{"compound": "hexagonal YO3H3", "space_group": "P6_3/m", "method": "DFT-r2SCAN", "root-mean-square displacement of Y along one axis at 0 K [Å]": 0.037, "root-mean-square displacement of O along one axis at 0 K [Å]": 0.062, "root-mean-square displacement of H along one axis at 0 K [Å]": 0.152}
{"compound": "CTGS (TaGa3Ca3Si2O14)", "method": "DFT-r2SCAN", "root-mean-square displacement of Ca along one axis at 0 K [Å]": 0.056, "root-mean-square displacement of Ga along one axis at 0 K [Å]": 0.038, "root-mean-square displacement of Ta along one axis at 0 K [Å]": 0.029, "root-mean-square displacement of Si along one axis at 0 K [Å]": 0.043, "root-mean-square displacement of O along one axis at 0 K [Å]": 0.059}
{"compound": "Ca(SCN)2·4H2O", "space_group": "P3_221", "method": "r2SCAN+rVV10", "root-mean-square displacement of Ca along one axis at 0 K [Å]": 0.056, "root-mean-square displacement of C along one axis at 0 K [Å]": 0.071, "root-mean-square displacement of O along one axis at 0 K [Å]": 0.079, "root-mean-square displacement of N along one axis at 0 K [Å]": 0.084, "root-mean-square displacement of H along one axis at 0 K [Å]": 0.156, "root-mean-square displacement of S along one axis at 0 K [Å]": 0.067}
{"compound": "SrK2P4O12", "space_group": "I-4", "method": "DFT-r2SCAN", "root-mean-square displacement of K along one axis at 0 K [Å]": 0.067, "root-mean-square displacement of Sr along one axis at 0 K [Å]": 0.041, "root-mean-square displacement of P along one axis at 0 K [Å]": 0.044, "root-mean-square displacement of O along one axis at 0 K [Å]": 0.062}
{"compound": "ZnNa2SiO4", "space_group": "Pna2_1", "method": "DFT-r2SCAN", "root-mean-square displacement of Na along one axis at 0 K [Å]": 0.067, "root-mean-square displacement of Zn along one axis at 0 K [Å]": 0.043, "root-mean-square displacement of Si along one axis at 0 K [Å]": 0.043, "root-mean-square displacement of O along one axis at 0 K [Å]": 0.061}
{"compound": "Na2HPO4·H2O", "space_group": "P-1", "method": "DFT-r2SCAN", "root-mean-square displacement of Na along one axis at 0 K [Å]": 0.068, "root-mean-square displacement of H along one axis at 0 K [Å]": 0.133, "root-mean-square displacement of P along one axis at 0 K [Å]": 0.046, "root-mean-square displacement of O along one axis at 0 K [Å]": 0.067}
{"compound": "Co3Fe", "space_group": "P4/mmm", "method": "DFT-r2SCAN", "root-mean-square displacement of Fe along one axis at 0 K [Å]": 0.037, "root-mean-square displacement of Co along one axis at 0 K [Å]": 0.038}
{"compound": "La3CrWO6S3", "space_group": "P63/m", "method": "DFT-r2SCAN", "root-mean-square displacement of La along one axis at 0 K [Å]": 0.034, "root-mean-square displacement of Cr along one axis at 0 K [Å]": 0.040, "root-mean-square displacement of W along one axis at 0 K [Å]": 0.027, "root-mean-square displacement of O along one axis at 0 K [Å]": 0.056, "root-mean-square displacement of S along one axis at 0 K [Å]": 0.049}